formula; symmetry; method; result
ScZrF7; P42nm; DFT-PBEsol; density 3.59 g/cm^3
Cs2TlBiBr6; Fm-3m; DFT-r2SCAN; "density 4.51 g/cm^3; energy above the convex hull of competing phases 13 meV atom⁻¹; crystal binding energy relative to isolated atoms 2.76 eV atom⁻¹"